## vanadium iron nickel silicide (VFeNiSi) (space group F4̄3m, No. 216)
DFT-r2SCAN results
total magnetic moment: 0.81 μB/formula unit

## CaLa2Te3 (space group P-3m1)
r²SCAN+rVV10 results
total magnetic moment: 0.00 μB/formula unit

## hexagonal BCdLiO₃
r²SCAN+rVV10 results
total magnetic moment: 0.00 μB/formula unit

## molybdenum phosphide (Mo₂P) (space group P6̄2m, No. 189)
DFT-r2SCAN results
total magnetic moment: 0.00 μB/formula unit

## FePt3Ni8 (space group P2/m)
BEEF-vdW results
remark: another spin order may be lower
total magnetic moment: 9.21 μB/formula unit

## NiAgMn3 (space group Cm)
DFT (LDA) results
remark: another spin order may be lower
total magnetic moment: 10.74 μB/formula unit

## Ba-Hf-Be compound Ba₂Hf₅Be₁₂ (space group R3̄m, No. 166)
DFT-r2SCAN results
total magnetic moment: 0.45 μB/formula unit

## cadmium manganese selenide (CdMnSe₂) (space group R3m, No. 160)
DFT-PBE results
remark: another spin order may be lower
total magnetic moment: 5.0 μB/formula unit

## AcBC₂N₂ (space group C2/c, No. 15)
DFT-PBEsol results
total magnetic moment: 0.00 μB/formula unit

## Lu₄N₁₇P₃Si₆ (space group Cm, No. 8)
DFT-r2SCAN results
total magnetic moment: 0.00 μB/formula unit

## Cl₃I₃Zn₂ (space group C2, No. 5)
r²SCANh results
total magnetic moment: 0.00 μB/formula unit

## cesium barium fluoride (CsBaF₃) (space group Pnma, No. 62)
DFT-r2SCAN results
total magnetic moment: 0.00 μB/formula unit

## chalcopyrite As₂SiZn
r²SCAN+rVV10 results
total magnetic moment: 0.00 μB/formula unit

## Ba2In2O5 (space group I4122)
DFT-r2SCAN results
total magnetic moment: 0.00 μB/formula unit

## HfNbMn2 (space group P4/mmm)
DFT (LDA) results
total magnetic moment: 0.00 μB/formula unit

## K-Dy-Pt compound KDyPt₄ (space group F4̄3m, No. 216)
DFT-PBE results
remark: 4f moments left out
total magnetic moment: 0.00 μB/formula unit

## thallium platinum bromide (Tl₂PtBr₄) (space group P4/mmm, No. 123)
r²SCAN+rVV10 results
total magnetic moment: 0.00 μB/formula unit

## LiBiO2 (space group Ibam)
DFT-HSE06 results
total magnetic moment: 0.00 μB/formula unit

## titanium manganese rhodium antimonide (TiMn₂Rh₄Sb₃) (space group Imm2, No. 44)
r²SCAN+rVV10 results
total magnetic moment: 9.07 μB/formula unit

## cesium technetium telluride (CsTc₃Te₆) (space group P1̄, No. 2)
r²SCAN+rVV10 results
total magnetic moment: 0.00 μB/formula unit

## Al2Zr2GeO6(BO3)2 (space group C2)
DFT-r2SCAN results
total magnetic moment: 0.00 μB/formula unit

## NaTlS3 (space group Cm)
r²SCAN+rVV10 results
total magnetic moment: 0.00 μB/formula unit

## iron oxide (FeO) (space group P4₂/mmc, No. 131)
DFT-r2SCAN results
remark: not the ground state; doubtful
total magnetic moment: 3.92 μB/formula unit

## Hf-Co-Zn compound Hf₃Co₄Zn (space group R3̄m, No. 166)
DFT-r2SCAN results
total magnetic moment: 2.12 μB/formula unit